Calculations on PdZrF6 (space group R-3) with r²SCAN yield a unit-cell volume (hexagonal axes) of 360.9 Å³ and a number of formula units Z of 3.